HSE06 predicts that As in place of Si at the interface of NiSi2(001) on Si(001) (1.69×10¹⁴ per cm²) (remark: the Fermi level reaches a band edge; an idealized interface; the same calculation in r2SCAN failed its lab check) has a shift of the electron barrier (doped less clean) of -0.37 eV. r2SCAN+rVV10 gives Ra₄TeI₅ (#71) an energy of formation of -1.86 eV per atom. r²SCAN predicts that Ti₆CoIn₂ (#189) has a mean Bader basin volume (Ti) of 13.6 Å³, a mean Bader basin volume (Co) of 21.4 Å³ and a mean Bader basin volume (In) of 27.9 Å³. r²SCAN gives Hf₄Co₄Si₇ (#139) an elastic constant (C11) of 391 GPa, an elastic constant (C12) of 124 GPa, an elastic constant (C13) of 89.4 GPa, an elastic constant (C33) of 392 GPa, an elastic constant (C44) of 116 GPa and an elastic constant (C66) of 145 GPa. r²SCAN predicts that Rh2IrInB (P4/mmm) has a reflectance (450 nm) of 53 %, a reflectance (550 nm) of 61 %, a reflectance (633 nm) of 62 % and a reflectance (650 nm) of 61 %. r2SCAN+rVV10 with HSE06 band edges predicts that CdCl₂(0001) with an AuSn₄(001) overlayer (remark: this method failed a lab check: a barrier's change between two metals on one substrate) has an electron barrier of 0.40 eV and a hole barrier of 4.46 eV. r²SCAN gives CuAuS₄ (#11) a field gradient Vzz (Cu) of -2.74 ×10²¹ V/m², a field gradient's asymmetry (Cu) of 0.12, a quadrupole coupling size (Cu) of 14.6 MHz and a highest NQR line (Cu) of 7.32 MHz. r²SCAN gives the 155Gd Mössbauer spectrum of Gd3ReO7 (Cmcm) a mean isomer shift against a source in SmPd3 of 0.56 mm/s. r²SCAN predicts that Bi₄Ti₃O₁₂ (#9) has a nearest neighbours (Ti–O) of 1.74 Å and a nearest neighbours (Bi–O) of 2.19 Å. r2SCAN+rVV10 with HSE06 band edges predicts that a bismuth antisite on the lanthanum site (Bi_La) in LaBi₃Se₆ (#11) (Δμ at the growth limit of lowest defect ΔH_f) (remark: further charges may be stable) has a formation energy with Fermi level in mid gap of 0.17 eV. r²SCAN predicts that Sc₈CoAg₂ (#12) has an elastic constant (C11) of 111 GPa, an elastic constant (C12) of 40.3 GPa, an elastic constant (C13) of 49.2 GPa, an elastic constant (C22) of 126 GPa, an elastic constant (C23) of 45.8 GPa and an elastic constant (C33) of 114 GPa. HSE06 predicts that Cs₃Na₂AgF₉ (#164) has a sizes of the largest moments within atomic spheres (Ag) of 0.38 μB and a sizes of the largest moments within atomic spheres (F) of 0.24 μB. r²SCAN gives NbNi₉Sb₂ (#123) a states at Fermi level with spin-orbit coupling of 0.48 per eV per atom. r2SCAN+rVV10 predicts that Ba2GeSb4S10 (P42/mbc) (at 300 K) has a lattice thermal conductivity (a) of 0.56 W/(m K), a lattice thermal conductivity (b) of 0.56 W/(m K) and a lattice thermal conductivity (c) of 0.69 W/(m K). MACE-MPA-0 (machine-learned potential) predicts that TiVCr₂N₄ (#6) has a volume of 8.7 Å³ per atom. HSE06 gives Ti₆Ga₂O (#225) a computed smallest direct gap of 0.513 eV.